Simulation summary

CePdIn$_{5}$ in P4/mmm was studied in DFT (r2SCAN), where its energy above hull (E$_{hull}$) equals 0.0 meV atom⁻¹, its atomisation energy per atom equals 3.42 eV atom⁻¹, its density of states at the Fermi level equals 0.54 per eV per atom, its bare Sommerfeld coefficient equals 8.89 mJ/(mol K²) and its mass per unit volume equals 8.08 g/cm3. Ni$_{5}$Ir$_{4}$ in I4/mmm was studied in DFT (r2SCAN), where its energy above hull (E$_{hull}$) equals 75 meV atom⁻¹, its atomisation energy per atom equals 5.69 eV atom⁻¹, its density of states at the Fermi level equals 1.27 per eV per atom, its bare Sommerfeld coefficient equals 27.00 mJ/(mol K²), its mass per unit volume equals 15.88 g/cm3 and its formation energy per atom including spin-orbit coupling equals 0.045 eV atom⁻¹. Ca$_{2}$Rh$_{2}$Al in Immm was studied in DFT (r2SCAN), where its energy above hull (E$_{hull}$) equals 5 meV atom⁻¹, its atomisation energy per atom equals 4.40 eV atom⁻¹, its density of states at the Fermi level equals 0.42 per eV per atom, its bare Sommerfeld coefficient equals 4.95 mJ/(mol K²) and its mass per unit volume equals 5.09 g/cm3. Y$_{3}$Cu$_{4}$Zn$_{2}$ in Amm2 was studied in DFT (r2SCAN), where its energy above hull (E$_{hull}$) equals 24 meV atom⁻¹, its atomisation energy per atom equals 3.72 eV atom⁻¹, its density of states at the Fermi level equals 0.64 per eV per atom, its bare Sommerfeld coefficient equals 13.68 mJ/(mol K²) and its mass per unit volume equals 6.59 g/cm3.